DFT results

compound	space group	case	functional	theoretical band gap E<sub>g</sub> [eV]	lab value
C<sub>15</sub>H<sub>13</sub>N<sub>3</sub>O<sub>3</sub>	P-1, No. 2	-	r2SCAN+rVV10	1.71	-
Li2PbSiTe4	I-42m	-	HSE06+D3	1.36	-
IrMgScSi	F-43m, No. 216	-	SCAN	0.84	-
CaCl<sub>5</sub>GeK	C2/c, No. 15	-	HSE06	4.70	-
HgSnBrCl	Pm	-	HSE06	1.62	-
AgCdInSe<sub>3</sub>	Cm, No. 8	-	DD-r2SCANH with spin-orbit coupling	0.83	-
strontium iron niobate	P4/mmm, No. 123	-	HSE06	3.08	Sr2FeNbO6 (cubic double perovskite, Fm-3m): band gap 2.06 eV
Cr<sub>6</sub>Ge<sub>5</sub>SnTi<sub>6</sub>	P-6, No. 174	-	r²SCAN	0.00	-
BaBr<sub>2</sub>CN<sub>2</sub>Sr	Cm, No. 8	-	HSE06	5.04	-
SSc<sub>4</sub>Se<sub>3</sub>	Pm-3m, No. 221	spin polarisation off	r2SCAN+rVV10	0.00	-
Tl2TiO3	Pnma	-	r²SCAN	0.99	-
ferrous oxide	Ama2, No. 40	-	r2SCAN+U	0.82	-